Computed values

r2SCAN+rVV10 shifted to the HSE06 gap predicts that C28H28N2O4 (P-1) has a photon energy hν at the 1 per micron onset of direct absorption of 3.40 eV, a calculated E_onset − Eg of 0.02 eV, a photon energy hν at the 10 per micron onset of direct absorption of 3.45 eV, an α_dir(589 nm) of 0.00 per μm and a photovoltaic efficiency limit of a 0.5 μm film from direct optical transitions of 1.6 %. WC gives La2AsO2 (I4/mmm, tetragonal) a formation energy from the elements of -2.76 eV/atom. r2SCAN predicts that CsK2Sc(PO4)2 (P-3m1, trigonal) has a cesium 5p occupation number per atom of 5.9, a centroid of the occupied Cs 5p PDOS (E_VBM = 0) of -6.27 eV, a potassium 3p occupation number per atom of 6.0, a centroid of the occupied K 3p PDOS (E_VBM = 0) of -11.75 eV, a scandium 3d occupation number per atom of 1.2 and a centroid of the occupied Sc 3d PDOS (E_VBM = 0) of -3.69 eV. r2SCAN gives Na2CdSiSe4 (I-42m) a formation energy from the elements of -0.89 eV/atom.